DFT results

## La4Ag3Ga [P4/mmm]
DFT-r2SCAN results
Im ε_inter at ħω = 3 eV: 9.1
Im ε_inter at ħω = 5 eV: 5.4

## BaIn2Se2S2 [Cccm, orthorhombic]
r2SCAN+rVV10 results
bulk modulus: 33 GPa